At the PBE level, hexagonal Na$_{6}$SbBi (space group No. 187) shows a cell volume V (8 atoms) of 245.9 Å³. At the rVV10 level, VSnS3Se (space group P3m1) shows a unit cell volume (6 atoms) of 130.6 Å³ and a volume per atom of 21.76 Å³. At the PBEsol level, orthorhombic V$_{2}$CoRu$_{3}$GeAs (space group No. 25) shows a cell volume (Z = 1) of 103.6 Å³. According to r2SCAN, orthorhombic aluminium nitride (AlN) (space group No. 39) has a unit-cell volume (Z = 12) of 265.0 Å³ and a volume per atom of 11.04 Å³. According to optB88-vdW, ScTlS2 (space group P63/mmc) has a unit cell volume (Z = 2) of 185.6 Å³. According to PET-OMat-S (machine-learned potential), orthorhombic Ag$_{2}$SnGeTe$_{4}$ (space group No. 42) has a unit cell volume (32 atoms) of 1081 Å³. According to SevenNet-l3i5 (machine-learned potential), Ag (space group Fm-3m) has a conventional cell volume of 72.28 Å³, a number of atoms in the cell of 4 and a volume per atom of 18.07 Å³. At the HSE06 level, triclinic Ti$_{5}$WO$_{13}$ (space group No. 2) shows a unit cell volume (38 atoms) of 399.4 Å³. According to PBE, hexagonal ScHf$_{3}$ (space group No. 194) has a unit cell volume of 181.1 Å³ and a number of atoms in the cell of 8. According to r2SCAN, monoclinic Ba$_{2}$PdGa$_{2}$ (space group No. 12) has a conventional cell volume of 586.6 Å³ and a number of atoms in the cell of 20. At the PBEsol level, MnTe (space group P63/mmc) shows a volume of the conventional unit cell of 85.99 Å³, a number of atoms in the cell of 4 and a volume per atom of 21.50 Å³. According to HISS, monoclinic UCu$_{2}$P$_{2}$O$_{10}$ (space group No. 12) has a volume of the conventional unit cell (30 atoms) of 393.2 Å³. According to r2SCAN, trigonal Ga$_{5}$AlAs$_{6}$ (space group No. 157) has a unit cell volume of 273.3 Å³ and a number of formula units Z of 1. At the PBEsol level, Sr3CaAu (space group Pm-3m) shows a cell volume of 221.1 Å³ and a number of atoms in the cell of 5. At the PBEsol level, Pd5Cd (space group P4/mmm) shows a unit cell volume of 90.95 Å³ and a number of atoms in the cell of 6. According to SevenNet-0 (machine-learned potential), orthorhombic BAl$_{3}$As$_{3}$Sb (space group No. 46) has a unit cell volume (Z = 4) of 706.7 Å³ and a volume per atom of 22.08 Å³. According to r2SCAN, Ti2MnCo6As6 (space group R-3) has a unit cell volume (hexagonal axes) of 660.0 Å³, a number of atoms in the cell of 45 and a volume per atom of 14.67 Å³. At the r2SCAN level, cubic CsNaHfF$_{6}$ (space group No. 216) shows a unit cell volume (Z = 4) of 670.7 Å³. According to HSE06, tetragonal AuCd$_{2}$InS$_{4}$ (space group No. 121) has a unit-cell volume of 397.7 Å³, a number of formula units Z of 2 and a volume per atom of 24.86 Å³. According to PBEsol, hexagonal Zr$_{3}$C (space group No. 194) has a cell volume (Z = 2) of 145.4 Å³ and a volume per atom of 18.17 Å³. According to PBE, rhombohedral CuTaO$_{3}$ (space group No. 167) has a cell volume (hexagonal axes, Z = 6) of 339.0 Å³. According to r2SCAN+rVV10, tetragonal SrNi$_{4}$Sn$_{2}$ (space group No. 140) has a conventional cell volume (28 atoms) of 468.4 Å³. At the PBE level, orthorhombic GdPS (space group No. 62) shows a conventional cell volume of 242.8 Å³ and a number of formula units Z of 4. At the PBEsol level, cubic AlGa$_{3}$P$_{4}$ (space group No. 215) shows a unit cell volume of 161.5 Å³ and a number of formula units Z of 1. According to r2SCAN, hexagonal Rh$_{3}$Sn$_{2}$Bi (space group No. 191) has a unit cell volume (12 atoms) of 238.2 Å³. At the PBEsol level, tetragonal LiAlSiS$_{4}$ (space group No. 82) shows a cell volume V of 284.1 Å³ and a number of atoms in the cell of 14. At the PBEsol level, orthorhombic NbTiO$_{4}$ (space group No. 65) shows a cell volume V (12 atoms) of 132.2 Å³. At the PBE level, rhombohedral Ga$_{2}$AlInO$_{6}$ (space group No. 146) shows a cell volume (hexagonal axes) of 312.8 Å³ and a number of formula units Z of 3. According to PBE+U, orthorhombic Gd$_{5}$V$_{2}$B$_{7}$ (space group No. 65) has a volume of the conventional unit cell of 469.8 Å³ and a number of formula units Z of 2. At the PET-OMat-S (machine-learned potential) level, rhombohedral BiSbMnFeO$_{6}$ (space group No. 146) shows a volume of the conventional unit cell (hexagonal axes) of 391.1 Å³ and a number of formula units Z of 3. At the PBE level, orthorhombic AgFe$_{2}$VO$_{6}$ (space group No. 24) shows a conventional cell volume of 669.6 Å³ and a number of formula units Z of 4. According to PBE, hexagonal Ba$_{3}$Ca (space group No. 194) has a unit cell volume of 463.2 Å³ and a number of formula units Z of 2.